Simulation summary

| compound | space group | theory | result |
|---|---|---|---|
| InGaSe3 | R-3c | SevenNet-l3i5 (machine-learned potential) | unit cell volume (hexagonal axes) 753.3 Å³; number of formula units Z 6 |
| Ca2SnS3 | Immm | DFT (r2SCAN) | unit cell volume (12 atoms) 285.9 Å³ |
| SiSn | P-6m2 | DFT (PBE) | unit cell volume 111.4 Å³; number of formula units Z 2 |
| 1T-tantalum ditelluride | P-3m1 | r2SCAN+D3(BJ) | unit cell volume (3 atoms) 81.67 Å³ |